Simulation summary

Formula	Symmetry	Theory	Density of states at the Fermi energy [per eV per atom]
LaPtZn2	Cmcm	r2SCAN	0.43
Zr3NbBi	#12	r2SCAN	0.75
Ni2FeGe	P4/mmm	r2SCAN	0.34
V2Ir3Pt3	#6	r2SCAN	0.69
TiNi14Zn	P4/mmm	r2SCAN	1.07
V11Fe	Immm	r2SCAN	1.20
Ta2Nb5Co6	#166	r2SCAN	0.92
Ti4Pd5Zn	#123	r2SCAN	0.70
Fe3Ni3Pt2	#47	r2SCAN	0.54
BaPd8P2	#12	r2SCAN	0.35
La2Pt6Al	#164	r2SCAN	0.27
Y3Mg2AgAu3	#38	r2SCAN	0.72
Mg2RhGa8	#123	r2SCAN	0.35
ThCr2Si2-type LaNi2As2	-	r2SCAN	0.48
CaF (calcium monofluoride)	#129	r2SCAN+rVV10	0.27
Ir4Zn2SnGe	#123	r2SCAN	0.31
Hf5Ru4Pd	#123	r2SCAN	0.47
TiPd4Zn2Sn	#123	r2SCAN	0.61
Bi4Co6O19	#146	r2SCAN+U	0.21
Ti2Cu4Zn	#71	r2SCAN	0.56
Hf2CoIr	P4/mmm	r2SCAN	0.48
HfTa2N	P4/nmm	r2SCAN	0.58
La4NiIn	C2/c	r2SCAN	0.81
MgPd2ZnAl2	#164	r2SCAN	0.21